DFT results

formula	symmetry	system	method	coherence length without defects in r2SCAN, with any correction for spin-orbit coupling [nm]	product of λ and the phonons' mean square energy in r2SCAN, with any correction for spin-orbit coupling [meV²]
KPt2In5	Immm	spin-orbit: if heavy	Eliashberg theory (on r2SCAN's linear response, with PBEsol's spin-orbit correction)	1451	47